Calculations on the Y vacancy (V_Y) in monoclinic YSbSe3 [P21/m] (at the chemical potential limit most favorable to the defect) with r2SCAN+rVV10 with HSE06 band edges (remark: further charges may be stable) yield a formation energy E_f of the defect with charge +1 for a Fermi level at the top of the valence band of 1.63 eV, a formation energy E_f of the defect with charge -1 for a Fermi level at the top of the valence band of 2.35 eV and a formation energy E_f of the defect with charge -3 for a Fermi level at the top of the valence band of 2.53 eV. Calculations on a Se-on-Sb antisite (Se_Sb) in triclinic Sb8Se3S9 [P-1] (2i site, fractional coordinates 0.36, 0.17, 0.47, growth regime where this defect forms most readily) with r2SCAN+rVV10 with HSE06 band edges yield a formation energy E_f of the defect with charge +1 for a Fermi level at the top of the valence band of 0.24 eV and a formation energy E_f of the defect with charge -1 for a Fermi level at the top of the valence band of 1.31 eV. With r2SCAN with HSE06 band edges, we obtain for a La substitutional on Zr (La_Zr) in tetragonal zirconium(IV) oxide (at the chemical potential limit most favorable to the defect) a formation energy E_f of the defect with charge 0 for a Fermi level at the top of the valence band of 2.74 eV and a formation energy E_f of the defect with charge -1 for a Fermi level at the top of the valence band of 3.67 eV. With r2SCAN+rVV10 with HSE06 band edges, we obtain for a S-on-Bi antisite (S_Bi) in rhombohedral Bi2Se2S [R3m] (3a site (0, 0, 0.2), most favorable growth conditions for the defect) a formation energy E_f of the defect with charge +1 for a Fermi level at the top of the valence band of 0.61 eV, a formation energy E_f of the defect with charge 0 for a Fermi level at the top of the valence band of 1.35 eV and a formation energy E_f of the defect with charge -1 for a Fermi level at the top of the valence band of 1.66 eV. With r2SCAN with HSE06 band edges, we obtain for a Ga-on-In antisite (Ga_In) in orthorhombic GaInBa2O5 [Imma] (at the chemical potential limit most favorable to the defect) a formation energy E_f of the defect with charge +2 for a Fermi level at the top of the valence band of 0.98 eV and a formation energy E_f of the defect with charge 0 for a Fermi level at the top of the valence band of 0.68 eV. Calculations on interstitial H in zinc-blende InP [F-43m] (in the growth that favours it most) with r2SCAN+rVV10 with HSE06 band edges (remark: further charges may be stable) yield a formation energy E_f of the defect with charge -1 for a Fermi level at the top of the valence band of 3.31 eV. Calculations on a Mg interstitial (Mg_i) in rhombohedral ZnMg4Se5 [R3m] (at the chemical potential limit most favorable to the defect) with r2SCAN+rVV10 with HSE06 band edges (remark: further charges may be stable) yield a formation energy E_f of the defect with charge +2 for a Fermi level at the top of the valence band of -1.81 eV. With r2SCAN with HSE06 band edges, we obtain for Pd vacancy in PdSO4 [C2/c] (in the growth that favours it most) (remark: further charges may be stable) a formation energy E_f of the defect with charge -1 for a Fermi level at the top of the valence band of 2.92 eV and a formation energy E_f of the defect with charge -2 for a Fermi level at the top of the valence band of 5.06 eV. Calculations on a F substitutional on S (F_S) in cubic BeCd3S4 [P-43m] (at the chemical potential limit most favorable to the defect) with r2SCAN with HSE06 band edges yield a formation energy E_f of the defect with charge +1 for a Fermi level at the top of the valence band of -0.19 eV and a formation energy E_f of the defect with charge -1 for a Fermi level at the top of the valence band of 3.30 eV. Calculations on F on Se's site in Zn5SeS4 [I-4m2] (in the growth that favours it most) with r2SCAN with HSE06 band edges yield a formation energy E_f of the defect with charge +1 for a Fermi level at the top of the valence band of -0.61 eV and a formation energy E_f of the defect with charge -1 for a Fermi level at the top of the valence band of 3.69 eV. Calculations on B vacancy in Pb6B10O21 [P-1] (site 2i at 0.28 0.83 0.24, in the growth that favours it most) with r2SCAN with HSE06 band edges (remark: further charges may be stable) yield a formation energy E_f of the defect with charge +1 for a Fermi level at the top of the valence band of 2.12 eV, a formation energy E_f of the defect with charge 0 for a Fermi level at the top of the valence band of 3.54 eV, a formation energy E_f of the defect with charge -1 for a Fermi level at the top of the valence band of 5.03 eV, a formation energy E_f of the defect with charge -2 for a Fermi level at the top of the valence band of 6.43 eV and a formation energy E_f of the defect with charge -3 for a Fermi level at the top of the valence band of 8.35 eV. Calculations on a Zn interstitial (Zn_i) in cubic Rh2ZnSe4 [Fd-3m] (at the chemical potential limit most favorable to the defect) with r2SCAN with HSE06 band edges (remark: further charges may be stable) yield a formation energy E_f of the defect with charge +2 for a Fermi level at the top of the valence band of 0.97 eV, a formation energy E_f of the defect with charge +1 for a Fermi level at the top of the valence band of 1.64 eV and a formation energy E_f of the defect with charge 0 for a Fermi level at the top of the valence band of 2.32 eV. Calculations on the H vacancy (V_H) in triclinic C11H10Cu2I2N2S [P-1] (2i site at (0.02, 0.3, 0.03), in equilibrium with the host's decomposition products) with r2SCAN+rVV10 with HSE06 band edges (remark: further charges may be stable) yield a formation energy E_f of the defect with charge 0 for a Fermi level at the top of the valence band of 2.20 eV and a formation energy E_f of the defect with charge -1 for a Fermi level at the top of the valence band of 3.50 eV. With r2SCAN with HSE06 band edges, we obtain for a F-on-O antisite (F_O) in monoclinic Ti4Ba2O9F2 [C2/m] (4i site, fractional coordinates 0.12, 0, 0.35, growth regime where this defect forms most readily) (remark: further charges may be stable) a formation energy E_f of the defect with charge +1 for a Fermi level at the top of the valence band of -3.36 eV. With r2SCAN with HSE06 band edges, we obtain for a N substitutional on O (N_O) in monoclinic Ga2SrGe2O8 [P21/c] (at (0.26, 0.63, 0.0), Wyckoff 4e, for the growth condition that minimizes the defect's E_f) (remark: further charges may be stable) a formation energy E_f of the defect with charge +3 for a Fermi level at the top of the valence band of -0.57 eV, a formation energy E_f of the defect with charge +1 for a Fermi level at the top of the valence band of 1.64 eV, a formation energy E_f of the defect with charge 0 for a Fermi level at the top of the valence band of 2.92 eV and a formation energy E_f of the defect with charge -1 for a Fermi level at the top of the valence band of 5.92 eV. Calculations on the H interstitial (H_i) in tetragonal ZnBa2N2 [I4/mmm] (at the chemical potential limit most favorable to the defect) with r2SCAN with HSE06 band edges yield a formation energy E_f of the defect with charge 0 for a Fermi level at the top of the valence band of 0.82 eV and a formation energy E_f of the defect with charge -1 for a Fermi level at the top of the valence band of 2.13 eV.